First-principles data

AuLaSi (#194) by DFT (r2SCAN) => total spin moment per formula unit 0.00 μB
Mn3Mo2W2 (#191) by DFT-PBEsol => total magnetic moment 0.00 μB/formula unit
NiFePt10 (#10) by mBEEF (remark: not the ground state) => total magnetic moment 6.44 μB per formula unit
Ag4Hg3Sn2Se9 (P1) by r2SCAN+rVV10 => total spin moment 0.00 μB/formula unit
Sn2AgY5 (#63) by DFT (r2SCAN) => total magnetic moment 0.37 μB per formula unit
PdIrLaGe2 (#129) by DFT (r2SCAN) => net moment m per formula unit 0.00 Bohr magnetons
theta-triiron carbide by DFT (r2SCAN) => net moment per formula unit 6.98 μB
Mo2CrPdN (P4/mmm) by DFT (LDA) (remark: another spin order may be lower) => magnetic moment 1.04 μB per formula unit
CsRbTe2 (P-62m) by DFT (r2SCAN) => magnetic moment per formula unit 0.00 μB
MoVB2 (#38) by DFT (r2SCAN) => total magnetic moment per formula unit 0.00 μB
Ni9PtFeMn (#99) by DFT-PBEsol (remark: another spin order may be lower) => net magnetic moment 12.40 μB/formula unit
CoErGe2 (#63) by DFT (r2SCAN) (remark: 4f moments left out) => magnetic moment 0.00 μB per formula unit
LaRuRhH2 (C2/c) by DFT (r2SCAN) (remark: the magnetic order is undecided) => net magnetic moment 0.28 μB/formula unit
Pd6PrSi4 (#187) by DFT (r2SCAN) (remark: 4f moments left out) => net magnetic moment 0.00 μB/formula unit
Zr4HfC4 (#2) by DFT (r2SCAN) => total spin moment 0.00 μB/formula unit
Eu4Ag3InAs4 (P-6m2) by RPBE (remark: another spin order may be lower) => net magnetic moment 28.79 μB/formula unit
Li2ZnSiS4 (I-4) by DFT (r2SCAN) => total spin moment 0.00 μB/formula unit
As3Se2 (#166) by r2SCAN+rVV10 => net moment m per formula unit 0.00 Bohr magnetons
NaCl-type plutonium bismuthide by hybrid DFT (HSE06) (remark: not the ground state) => total magnetic moment 5.15 μB/formula unit
RuHgBr2F4 (#12) by r2SCAN+rVV10 => total magnetic moment 0.00 μB per formula unit
FeRe3O12 (P63/m) by r2SCAN+U (remark: the magnetic order is undecided) => magnetic moment per formula unit 5.00 μB
Ni3SO6 (R3) by DFT (r2SCAN) (remark: not the ground state) => magnetic moment per formula unit 6.0 μB
Mn2Ir4GaGe (R-3m) by DFT (r2SCAN) => net moment 9.11 μB/formula unit
SrCu4Se4 (P-3m1) by DFT (r2SCAN) => magnetic moment per formula unit 0.00 μB